Sc1 Ti5 W2 Zn4 [No. 139]
functional: PBEsol
unit cell volume (Z = 2): 377.4 Å³